Computed values

crystal; symmetry; theory; result
AlTe; P-6m2; r²SCAN with spin–orbit coupling; Eg (r2SCAN+SOC) 1.13 eV
V₂PdPt; #123; DFT-r2SCAN; "vanadium 3d occupation number per atom 3.8; centroid of the occupied V 3d PDOS (EF = 0) -1.75 eV; palladium 4d occupation number per atom 9.2; centroid of the occupied Pd 4d PDOS (EF = 0) -3.99 eV; platinum 5d occupation number per atom 8.9; centroid of the occupied Pt 5d PDOS (EF = 0) -4.19 eV"
Fr₂KBiF₆; #225; DFT-r2SCAN; calculated electronic band gap 5.38 eV
In₂SnSe₄; #12; r²SCAN+rVV10; "imaginary dielectric function ε2 (interband only) at 3 eV 11; imaginary dielectric function ε2 (interband only) at 5 eV 8.3"